When trigonal Li₂Cd₅O₅ (lithium cadmium oxide) (space group P3m1, trigonal) is calculated with DFT-r2SCAN, the total spin moment is 0.00 μB/formula unit.
When monoclinic PdO(OH) (space group P2₁, monoclinic) is calculated with DFT-HSE06, the total spin moment is 0.00 μB/formula unit.
We ran DFT-r2SCAN on Cu2GaAlS4 (space group I-4) and found that its total spin moment is 0.00 μB/formula unit.
We ran DFT-r2SCAN on tetragonal Ag₂MgSiS₄ (space group I4̄, tetragonal) and found that its total spin moment is 0.00 μB/formula unit.
We ran SCAN+rVV10 on Hf2VC (space group P63/mmc) (remark: another spin order may be lower) and found that its total spin moment is 1.72 μB/formula unit.
We ran r²SCAN+U+rVV10 on Rb2CrCl4 (space group I4/mmm) and found that its total spin moment is 4.00 μB/formula unit.
When rhombohedral Sr₁₅Pd₅O₂₄ (strontium palladium oxide) (space group R32, rhombohedral) is calculated with DFT-r2SCAN, the total spin moment is 0.00 μB/formula unit.
We ran DFT-r2SCAN on orthorhombic Pb₄SeBr₆ (space group Imm2, orthorhombic) and found that its total spin moment is 0.00 μB/formula unit.
We ran DFT-r2SCAN on monoclinic AgPS₃ (space group C2/m, monoclinic) and found that its total spin moment is 0.00 μB/formula unit.
We ran DFT-r2SCAN on Ba24HfMo7O48 (space group P1) (remark: the magnetic order is undecided) and found that its total spin moment is 2.00 μB/formula unit.
We ran DFT-r2SCAN on monoclinic Sr₃H₄(BH₄)₂ (space group C2/m, monoclinic) and found that its total spin moment is 0.00 μB/formula unit.
When monoclinic NaGeSbO₅ (space group C2/c, monoclinic) is calculated with r²SCAN+rVV10, the total spin moment is 0.00 μB/formula unit.
When orthorhombic Sc₂WO₆ (scandium tungsten oxide) (space group P2₁2₁2₁, orthorhombic) is calculated with DFT-r2SCAN, the total spin moment is 0.00 μB/formula unit.
When monoclinic Mg(IO₃)₂ (space group P2₁, monoclinic) is calculated with DFT-r2SCAN, the total spin moment is 0.00 μB/formula unit.
When hexagonal Zr₂Fe₃Si (zirconium iron silicide) (space group P6₃/mmc, hexagonal) is calculated with PBEsol+SOC, the total spin moment is 3.99 μB/formula unit.
When Sc2Ti2N3 (space group C2/m) is calculated with DFT-r2SCAN, the total spin moment is 1.11 μB/formula unit.